Simulation summary

## CaPd3Rh4O12 [Im-3]
r²SCAN results
site moments (Pd): 0.05 μB
site moments (Rh): 0.23 μB
site moments (O): 0.06 μB